When BaLaTi2O6 [P4/mmm] is calculated with r²SCAN+U, the C11 is 309 GPa, the C12 is 120 GPa, the C13 is 117 GPa, the C33 is 334 GPa, the C44 is 93.8 GPa and the C66 is 97.0 GPa.
When Co3Ge [P63/mmc] is calculated with r²SCAN + spin-orbit coupling, the magnetization due to electron spin is 1.13 T.
When Ba2MgSi2O7 (phase not stated) is measured, the band gap is 7.44 eV (approximate, host of Eu-doped phosphor, photoluminescence excitation). We ran HSE06 on melilite-type Ba<sub>2</sub>MgSi<sub>2</sub>O<sub>7</sub> and found that its computed bandgap is 6.3 eV.
When Ti<sub>2</sub>CuSi<sub>2</sub> [P4/mbm] is calculated with r2SCAN, the average energy of a set of vacancies is 1.50 eV.
We ran r²SCAN+rVV10 with HSE06 band edges on perovskite GdGaO<sub>3</sub>(110) on top of zircon-type NbBO<sub>4</sub>(110) (remark: 4f levels left out) and found that its valence band offset of the film with respect to the substrate is 0.19 eV and its conduction band offset of the film with respect to the substrate is 1.71 eV.
When CoPd<sub>5</sub>P [P4/mmm] is calculated with r2SCAN, the Pd–P nearest-neighbor distance is 2.41 angstrom and the Co–Pd nearest-neighbor distance is 2.75 angstrom.
When BaPtRuO<sub>6</sub> [P312] (T = 300 K) is calculated with r2SCAN (remark: metallic, and in good metals electrons carry most of the heat; the lattice part leaves out scattering by electrons, so may be too high), the lattice contribution to the thermal conductivity parallel to a is 6.1 W m-1 K-1, the b-direction phonon thermal conductivity k<sub>ph</sub> is 6.1 W m-1 K-1 and the κ<sub>ph</sub> ∥ c is 2.6 W m-1 K-1.
We ran HSE06 on ordered YInSe<sub>0.5</sub>S<sub>1.5</sub> [P3m1] and found that its computed bandgap is 1.4 eV.